Calculated properties

Formula  Symmetry  Theory  Remark  Result
protactinium(V) oxide  R-3m, No. 166  DFT-HSE06  -  conventional cell volume (hexagonal axes) 281.2 Å³; number of formula units Z 3
SrCaMnSeO6  I-4  DFT-PBEsol  not the ground state  volume of the unit cell (20 atoms) 226.5 Å³
Zr3O  R-3c, No. 167  BEEF-vdW  -  cell volume (hexagonal axes) 436.3 Å³; number of formula units Z 6
Bi3SbTe6  R3m, No. 160  DFT-HSE06  -  volume of the unit cell (hexagonal axes) 1073 Å³; number of atoms in the cell 30; volume per atom 35.78 Å³
MgBa5  P-62m, No. 189  mBEEF  -  cell volume V 338.5 Å³; number of atoms in the cell 6
AlWNbTi  F-43m, No. 216  DFT-r2SCAN  -  volume of the conventional unit cell 262.6 Å³; number of formula units Z 4
CaFeO5P  C2/c, No. 15  DFT-HSE06  -  cell volume V 367.7 Å³; number of formula units Z 4
MoTaCsSe2S2  Pmm2, No. 25  r²SCAN+rVV10  -  unit cell volume (14 atoms) 349.6 Å³
Al3Ni2V  P4/mmm, No. 123  MACE-MPA-0 (machine-learned potential)  -  cell volume V (Z = 1) 76.31 Å³
CsCuO3  P21/c, No. 14  r²SCAN+U  -  volume of the unit cell (Z = 4) 389.6 Å³
Sc2MgB6  P6/mmm, No. 191  r²SCAN+SOC  -  cell volume V (9 atoms) 89.00 Å³
Cu4AuY  F-43m, No. 216  DFT-r2SCAN  -  volume of the conventional unit cell 353.1 Å³; number of atoms in the cell 24
GaZr2Se4  P2/m, No. 10  PET-OMat-S (machine-learned potential)  -  cell volume V 188.4 Å³; number of formula units Z 1; volume per atom 26.92 Å³
AuYOSe  R3m, No. 160  MACE-MPA-0 (machine-learned potential)  -  unit cell volume (hexagonal axes) 238.2 Å³; number of formula units Z 3
zinc tin trioxide  R3m, No. 160  optPBE-vdW  -  unit cell volume (hexagonal axes) 200.5 Å³; number of formula units Z 3
Ba2CaCu2Si2  R-3m  r²SCAN+rVV10  -  unit cell volume (hexagonal axes) 584.9 Å³; number of formula units Z 3; volume per atom 27.85 Å³
IrLaSi3  I4mm, No. 107  optB88-vdW  -  unit-cell volume (Z = 2) 186.2 Å³; volume per atom 18.62 Å³
rock-salt YN  Fm-3m  DFT-PBE  -  cell volume 118.1 Å³; number of formula units Z 4
NbTaZnBa3O9  P3m1, No. 156  MACE-MPA-0 (machine-learned potential)  -  cell volume V 214.4 Å³; number of formula units Z 1
In4BiLiS8  R3m, No. 160  DFT-r2SCAN  -  conventional cell volume (hexagonal axes) 992.0 Å³; number of atoms in the cell 42
C14H24  C2/m, No. 12  HSE06+D3  -  conventional cell volume (Z = 2) 679.4 Å³
Ag2Ba2Se3  C2/m, No. 12  r²SCAN+rVV10  -  conventional cell volume 784.8 Å³; number of atoms in the cell 28; volume per atom 28.03 Å³
wurtzite cadmium(II) selenide  P63mc, No. 186  PET-OMAD-S (machine-learned potential)  -  volume of the unit cell 112.6 Å³; number of formula units Z 2
Pb3PtBa  I4mm, No. 107  DFT (LDA)  -  cell volume 282.1 Å³; number of formula units Z 2